First-principles data

IrLa₂Si in I4₁md by r²SCAN → theoretical density 8.19 g/cm³, cohesive energy (E_coh) 5.75 eV/atom, density of states at the Fermi energy 0.94 per eV per atom
NiBa₃O₄ in R3̄c by GGA-PBE → theoretical density 5.91 g/cm³, E_hull (compound itself excluded from the hull) 41 meV atom⁻¹, cohesive energy (E_coh) 4.99 eV/atom
ZrP₂S₇ in C2 by r²SCAN+rVV10 → theoretical density 2.37 g/cm³, cohesive energy (E_coh) 4.16 eV/atom
Cu₄CsSe₃ in P4/mmm by GGA-PBE → theoretical density 5.96 g/cm³, E_hull (compound itself excluded from the hull) 19 meV atom⁻¹, cohesive energy (E_coh) 3.20 eV/atom, density of states at the Fermi energy 0.48 per eV per atom
Ga₇PtFeSc in I4mm by r²SCAN → theoretical density 7.77 g/cm³, E_hull (compound itself excluded from the hull) 46 meV atom⁻¹, cohesive energy (E_coh) 3.83 eV/atom, density of states at the Fermi energy 0.38 per eV per atom
SnTiS₃ in Pnma by r²SCAN+rVV10 → theoretical density 3.87 g/cm³, cohesive energy (E_coh) 4.61 eV/atom
stibiocolumbite (NbSbO₄) by r²SCAN → theoretical density 5.66 g/cm³, E_hull (compound itself excluded from the hull) -32 meV atom⁻¹, cohesive energy (E_coh) 5.69 eV/atom; vs measured: density = 5.728 g/cm³ (stibiocolumbite, calculated from X-ray cell)
YB₃O₆ (yttrium metaborate) in P6₃/m by r²SCAN → theoretical density 2.35 g/cm³, cohesive energy (E_coh) 6.85 eV/atom
CrNaF₃ perovskite in P1̄ by r²SCAN+rVV10 → theoretical density 3.52 g/cm³, E_hull (compound itself excluded from the hull) 89 meV atom⁻¹, cohesive energy (E_coh) 4.34 eV/atom
PbCuSF in P4/nmm by r²SCAN+rVV10 → theoretical density 7.95 g/cm³, E_hull (compound itself excluded from the hull) 6 meV atom⁻¹, cohesive energy (E_coh) 4.02 eV/atom
ReB₂ (rhenium diboride) in R3̄m by GGA-PBEsol → theoretical density 13.07 g/cm³, average nearest-neighbor distance 1.910 angstrom, a 2.957 angstrom, average Re-site bond length (10 nearest neighbors) 2.326 angstrom; vs measured: ReB2 (hexagonal, P63/mmc): density = 12.68 g/cm³ (theoretical density from lattice)
FeCd₃O₅ in P1 by r²SCAN+U → theoretical density 6.39 g/cm³
RbIO₄ (rubidium metaperiodate) in I4₁/a by r²SCAN → theoretical density 4.01 g/cm³, E_hull (compound itself excluded from the hull) 93 meV atom⁻¹, cohesive energy (E_coh) 2.98 eV/atom; vs measured: density = 3.918 g/cm³ (tetragonal, given as specific gravity)
YBS₃ in R32 by r²SCAN+rVV10 → theoretical density 2.93 g/cm³, E_hull (compound itself excluded from the hull) 132 meV atom⁻¹, cohesive energy (E_coh) 5.30 eV/atom
AuBa₂LiSb₂ in P6̄m2 by r²SCAN+rVV10 → theoretical density 6.45 g/cm³, E_hull (compound itself excluded from the hull) 5 meV atom⁻¹, cohesive energy (E_coh) 3.68 eV/atom
K₂TeSe₂ in Immm by r²SCAN+rVV10 → theoretical density 3.97 g/cm³, cohesive energy (E_coh) 2.91 eV/atom
PdThGe in P6₃mc by r²SCAN → theoretical density 10.47 g/cm³, cohesive energy (E_coh) 5.64 eV/atom, density of states at the Fermi energy 0.14 per eV per atom
Fe₄Ni₁₁S₁₆ in P3̄m1 by r²SCAN → theoretical density 5.07 g/cm³, E_hull (compound itself excluded from the hull) 37 meV atom⁻¹, cohesive energy (E_coh) 4.25 eV/atom, density of states at the Fermi energy 0.25 per eV per atom
TaSc₃N₄ in Pm3̄m by r²SCAN → theoretical density 7.04 g/cm³, cohesive energy (E_coh) 6.87 eV/atom, density of states at the Fermi energy 0.195 per eV per atom
CrCoSb2 in P-3m1 by r²SCAN → theoretical density 7.90 g/cm³, E_hull (compound itself excluded from the hull) 25 meV atom⁻¹, cohesive energy (E_coh) 3.42 eV/atom, density of states at the Fermi energy 0.36 per eV per atom
Ba2Ca(BO3)2 in C2/m by r²SCAN → theoretical density 4.72 g/cm³, E_hull (compound itself excluded from the hull) -39 meV atom⁻¹, cohesive energy (E_coh) 6.34 eV/atom
SnSrN₂ in R3̄m by r²SCAN → theoretical density 6.74 g/cm³, cohesive energy (E_coh) 4.07 eV/atom
AcAuTl in F-43m by r²SCAN → theoretical density 11.03 g/cm³, cohesive energy (E_coh) 3.64 eV/atom, density of states at the Fermi energy 1.583 per eV per atom
Ti₂Li₂ON₂ in R3̄m by r²SCAN → theoretical density 4.04 g/cm³, cohesive energy (E_coh) 5.20 eV/atom, density of states at the Fermi energy 0.243 per eV per atom